Compound & Symmetry & Method & Result \\
\hline
ZrCl (zirconium(I) chloride) & P$\bar{3}$m1 & DFT-LDA & unit-cell volume (4 atoms) 83.52 Å³; volume per atom 20.88 Å³ \\
Pb$_2$ZnSSe$_2$ & P3m1 & PET-MAD-S 1.6 (machine-learned potential) & unit-cell volume 376.1 Å³; number of atoms in the cell 12 \\
WNbGeSi3 & Cm & SOGGA11 & unit-cell volume 178.8 Å³; number of formula units Z 2 \\
HfZrSi$_2$O$_8$ & I$\bar{4}$m2 & SevenNet-0 (machine-learned potential) & unit-cell volume (24 atoms) 267.6 Å³ \\
MgSn(AsO$_4$)$_2$ & C2/m & HSE & unit-cell volume (Z = 2) 298.6 Å³ \\
cubic perovskite AgNiF$_3$ & - & r2SCAN+U & unit-cell volume 61.55 Å³; number of atoms in the cell 5 \\
Cd & P6/mmm & GGA-PBE & unit-cell volume 70.76 Å³; number of atoms in the cell 3 \\
zinc-blende MgSe & F-43m & PBEsol+D3(BJ) & unit-cell volume (Z = 4) 202.7 Å³; volume per atom 25.34 Å³ \\
LaAlGe (lanthanum aluminum germanide) & P$\bar{6}$m2 & GGA-PBE & unit-cell volume 71.44 Å³; number of atoms in the cell 3 \\
MoO$_3$ (molybdic anhydride) & P4/nmm & DFT-LDA & unit-cell volume (Z = 2) 108.9 Å³; volume per atom 13.62 Å³ \\
FeNi$_2$B$_3$ & Cmcm & r²SCAN & unit-cell volume 190.1 Å³; number of atoms in the cell 24; volume per atom 7.920 Å³ \\
Y$_2$Al$_3$N$_5$ & Immm & GGA-PBEsol & unit-cell volume (Z = 2) 220.5 Å³ \\
Fe$_3$Pt$_6$Ni$_2$Ag & C2/m & SevenNet-0 (machine-learned potential) & unit-cell volume 340.6 Å³; number of formula units Z 2 \\
scheelite RbRuO$_4$ & - & r²SCAN & unit-cell volume 448.6 Å³; number of atoms in the cell 24 \\
HgCd$_2$S$_2$Se & P3m1 & PET-OMat-S (machine-learned potential) & unit-cell volume 165.9 Å³; number of formula units Z 1 \\
W (wolfram) & Pm$\bar{3}$n & CHGNet 0.3.0 (machine-learned potential) & unit-cell volume (8 atoms) 132.1 Å³ \\